Task: estimate the optPBE-vdW result for Ga4Te3Se (P3m1, #156).
Answer: conventional cell volume (8 atoms) 246.9 Å³ and volume per atom 30.86 Å³

Q: What does DFT-PBEsol give for Al2PAs (Cm)?
A: The unit cell volume is 347.2 Å³, the number of atoms in the cell is 16 and the volume per atom is 21.70 Å³.

Q: What does DFT-PBEsol give for K6Yb3P5S20 (C2/c, #15)?
A: The cell volume is 7564 Å³ and the number of formula units Z is 8.

Q: What does DFT-PBEsol give for NaCl-type barium oxide?
A: The conventional cell volume (8 atoms) is 165.4 Å³.

Q: What does DFT (r2SCAN) give for Sr2PoO (P4/nmm)?
A: The unit-cell volume (8 atoms) is 225.9 Å³.

Task: estimate the LAK result for Li2O (Fm-3m).
Answer: unit-cell volume 97.20 Å³ and number of atoms in the cell 12

Task: estimate the HISS result for CuHg2InSe4 (I-4).
Answer: volume of the conventional unit cell (Z = 2) 424.2 Å³ and volume per atom 26.51 Å³

Task: estimate the r2SCAN+rVV10 result for Na5AgBi2 (Pmmn, #59).
Answer: unit cell volume 451.8 Å³ and number of atoms in the cell 16

Task: estimate the hybrid DFT (HSE06) result for KNa2AsO4 (I-42m, #121).
Answer: unit-cell volume (Z = 2) 244.2 Å³

Task: estimate the DFT (LDA) result for Ti4CN3 (Pmmm, #47).
Answer: unit-cell volume 74.09 Å³ and number of formula units Z 1

Q: What does rVV10 give for Sn2S3Te (Pmn21, #31)?
A: The conventional cell volume is 319.4 Å³ and the number of formula units Z is 2.

Task: estimate the r2SCAN+rVV10 result for Nb3SeS4 (P-6m2, #187).
Answer: unit-cell volume (Z = 1) 151.4 Å³

Q: What does DFT (r2SCAN) give for RuCo2NiAl4 (P4/mmm, #123) (remark: doubtful)?
A: The unit cell volume (8 atoms) is 96.28 Å³.

Q: What does DFT-PBE give for MnCo2 (P-3m1, #164)?
A: The volume of the unit cell (Z = 1) is 31.46 Å³ and the volume per atom is 10.49 Å³.

Q: What does hybrid DFT (HSE06) give for BaAl2O(BO3)2 (R32, #155)?
A: The volume of the unit cell (hexagonal axes, 36 atoms) is 535.7 Å³.

Task: estimate the vdW-DF-cx result for PdNiGe2 (P21/m, #11).
Answer: volume of the conventional unit cell 119.5 Å³ and number of formula units Z 2